When potassium hexachlororuthenate(IV) (space group #164) is calculated with LDA, the unit cell volume is 202.8 Å³ and the number of formula units Z is 1. We ran BEEF-vdW on PtAl4 (space group #166) and found that its unit cell volume (hexagonal axes, Z = 3) is 241.4 Å³ and its volume per atom is 16.09 Å³. When Hf2Al3 (space group #43) is calculated with r2SCAN, the unit cell volume (Z = 8) is 718.0 Å³. We ran PBE+rVV10L on β-magnesium chloride and found that its unit cell volume (3 atoms) is 69.06 Å³. When In3GaSnSe3S (space group #205) is calculated with r2SCAN+rVV10, the unit cell volume is 1955 Å³ and the number of formula units Z is 8. When NiPdSi2 (space group P21/m) is calculated with r2SCAN, the unit cell volume is 107.1 Å³ and the number of formula units Z is 2. When BaBi (space group #189) is calculated with PBEsol, the unit cell volume (Z = 6) is 526.7 Å³ and the volume per atom is 43.89 Å³. When ordered CrP0.5Sb0.5 (space group #187) is calculated with PBE (remark: not the ground state), the unit cell volume (4 atoms) is 66.97 Å³ and the volume per atom is 16.74 Å³. When osmium tetroxide (space group #15) is calculated with r2SCAN+rVV10, the unit cell volume is 296.0 Å³, the number of atoms in the cell is 20 and the volume per atom is 14.80 Å³. We ran PBEsol on CSiO4 (space group #22) and found that its unit cell volume (Z = 8) is 507.6 Å³ and its volume per atom is 10.57 Å³. We ran r2SCAN+U on Ba2Mn3(SeO3)6 (space group P21/c) and found that its unit cell volume is 885.7 Å³ and its number of formula units Z is 2. We ran PBE on CoNbMo2O10 (space group P4mm) (remark: doubtful) and found that its unit cell volume is 202.6 Å³ and its number of formula units Z is 1.